Within r2SCAN, tetragonal vanadium disulfide (space group #136) (applied [001]–[110] shear of +2.25%) is found to have a D(E) averaged from about 0.2 eV below to about 0.2 eV above E_F of 0.828 states/eV per atom, a strain energy of 1.985 meV atom⁻¹ and a τ of 1.658 GPa. Within r2SCAN+rVV10, Ti5Al2C3 (space group R-3m) (+1% biaxial strain in the (11-20) plane) is found to have a D(E) averaged from about 0.2 eV below to about 0.2 eV above E_F of 0.320 states/eV per atom. tetragonal CuTiP2 (space group #129) (lattice fixed to that of CuZrP2) was studied in MS-B86bl (remark: doubtful: the average over energy may be far from the value at the Fermi level itself, and can even change the other way), where its D(E) averaged from about 0.2 eV below to about 0.2 eV above E_F equals 0.389 states/eV per atom. tetragonal LaHf2Zn (space group #123) was studied in AM05, where its D(E) averaged from about 0.2 eV below to about 0.2 eV above E_F equals 0.634 states/eV per atom and its average band velocity magnitude at E_F equals 3.414 10⁵ m/s. β-ditantalum nitride (uniaxial strain ε = -2.4% along [1-100]) was studied in optPBE-vdW, where its D(E) averaged from about 0.2 eV below to about 0.2 eV above E_F equals 0.365 states/eV per atom and its σ (uniaxial, tension positive) equals -7.890 GPa. cubic IrRhAgGa (space group #216) (lattice fixed to that of IrRhZnGa) was studied in MS2, where its D(E) averaged from about 0.2 eV below to about 0.2 eV above E_F equals 0.881 states/eV per atom and its average band velocity magnitude at E_F equals 3.994 10⁵ m/s. trigonal Pb7Bi2 (space group #162) was studied in r2SCAN+SOC (remark: doubtful: the k-mesh, or the interpolation on it, may be too coarse), where its D(E) averaged from about 0.2 eV below to about 0.2 eV above E_F equals 0.630 states/eV per atom. rhombohedral In2NAs (space group #160) (lattice fixed to that of In2NP) was studied in r2SCAN+SOC, where its D(E) averaged from about 0.2 eV below to about 0.2 eV above E_F equals 0.137 states/eV per atom. Within r2SCAN+SOC, tetragonal ZrNi2Si2 (space group #139) (biaxially strained by +2.4% in the (001) plane, cell otherwise fixed) is found to have a D(E) averaged from about 0.2 eV below to about 0.2 eV above E_F of 0.533 states/eV per atom, a strain energy of 18.09 meV atom⁻¹ and a mean in-plane stress (negative in compression) of 8.347 GPa. tetragonal Hf5Cd4Al (space group #123) (under biaxial strain of +0.5% in the (001) plane) was studied in HISS, where its D(E) averaged from about 0.2 eV below to about 0.2 eV above E_F equals 0.691 states/eV per atom, its strain energy equals 0.306 meV atom⁻¹ and its mean in-plane stress (negative in compression) equals 0.415 GPa. monoclinic FeCo3Si2 (space group #12) (at a pressure of 7.5 GPa) was studied in r2SCAN, where its D(E) averaged from about 0.2 eV below to about 0.2 eV above E_F equals 0.501 states/eV per atom, its spin polarization around the Fermi energy equals -34.22 % and its highest spin moment of any atom equals 2.846 Bohr magnetons. Within SCAN+rVV10, α-Ta2C (space group P-3m1) (+0.8% biaxial strain in the (11-20) plane) is found to have a D(E) averaged from about 0.2 eV below to about 0.2 eV above E_F of 0.230 states/eV per atom, a strain energy of 2.935 meV atom⁻¹ and a mean in-plane stress (negative in compression) of 4.330 GPa. cubic CaLaAuZn (space group #216) was studied in OFR2, where its D(E) averaged from about 0.2 eV below to about 0.2 eV above E_F equals 0.695 states/eV per atom and its average band velocity magnitude at E_F equals 4.149 10⁵ m/s. Within HSE06, cubic Y6InBiO2 (space group #225) (uniaxial strain ε = +0.5% along [110]) is found to have a D(E) averaged from about 0.2 eV below to about 0.2 eV above E_F of 0.803 states/eV per atom, a strain energy of 0.134 meV atom⁻¹ and a σ (uniaxial, tension positive) of 0.334 GPa. Within WC, tetragonal TaNb2Mo3 (space group #123) is found to have a D(E) averaged from about 0.2 eV below to about 0.2 eV above E_F of 0.608 states/eV per atom. Within vdW-DF-cx, tetragonal SrPtGe3 (space group #107) (under biaxial strain of -1.5% in the (001) plane) is found to have a D(E) averaged from about 0.2 eV below to about 0.2 eV above E_F of 0.322 states/eV per atom. tetragonal Mg3Sc4Ru (space group #123) was studied in BEEF-vdW, where its D(E) averaged from about 0.2 eV below to about 0.2 eV above E_F equals 0.838 states/eV per atom. Within r2SCAN+rVV10, hexagonal Mn4AlC2As (space group #187) (ferromagnetic) is found to have a D(E) averaged from about 0.2 eV below to about 0.2 eV above E_F of 0.398 states/eV per atom, a spin polarization around the Fermi energy of -24.64 % and a highest spin moment of any atom of 2.347 Bohr magnetons. Within r2SCAN, orthorhombic Sr2BiSb2 (space group #71) (lattice fixed to that of Ba2BiSb2) is found to have a D(E) averaged from about 0.2 eV below to about 0.2 eV above E_F of 0.404 states/eV per atom. Within PBEsol, tetragonal CaAgPtGe2 (space group #119) is found to have a D(E) averaged from about 0.2 eV below to about 0.2 eV above E_F of 0.448 states/eV per atom, a polycrystalline shear modulus in the Voigt-Reuss-Hill approximation of 28.40 GPa, an E_Hill of 77.40 GPa, a c11 of 140.8 GPa, a c12 of 48.76 GPa and a c13 of 81.51 GPa. purple plague (AuAl2) (space group #225) (uniaxial strain ε = -2% along [110]) was studied in r2SCAN, where its D(E) averaged from about 0.2 eV below to about 0.2 eV above E_F equals 0.292 states/eV per atom, its average band velocity magnitude at E_F equals 11.07 10⁵ m/s, its strain energy equals 2.201 meV atom⁻¹ and its σ (uniaxial, tension positive) equals -2.120 GPa. tetragonal TaCu(1 1 0) surface (space group #129) (7.9 Å thick film) was studied in HSE06, where its D(E) averaged from about 0.2 eV below to about 0.2 eV above E_F equals 0.689 states/eV per atom. monoclinic ordered W0.375Mo0.625 (space group #5) (lattice fixed to that of Ta3Mo5) was studied in HSEsol, where its D(E) averaged from about 0.2 eV below to about 0.2 eV above E_F equals 0.435 states/eV per atom. tetragonal Au5InGe (space group #123) was studied in mBEEF, where its D(E) averaged from about 0.2 eV below to about 0.2 eV above E_F equals 0.324 states/eV per atom.